DFT results

We ran a model fitted to full electron-phonon transport (PBEsol, on bands fitted to HSE06's, with spin-orbit coupling) on CaMg2Sb2 (P-3m1) and found that its highest direction-averaged hole power factor (PF), modeled by a fit to full matrix elements is 6.7 μW/(cm K²).

We ran a model fitted to full electron-phonon transport (PBEsol, on bands fitted to HSE06's, with spin-orbit coupling) on Ag$_2$GeS$_3$ (Cmc2$_1$) and found that its highest direction-averaged hole power factor (PF), modeled by a fit to full matrix elements is 7.9 μW/(cm K²) and its maximum n-type power factor (direction-averaged, from a model fitted to full matrix elements) is 5.9 μW/(cm K²).